DFT results

Within r2SCAN, LiRu2Si (Fm-3m) is found to have a total magnetic moment of 0.00 μB per formula unit.
cubic CdHgCo2 (Fm-3m) was studied in AM05 (remark: not the ground state), where its net moment equals 0.00 μB/formula unit.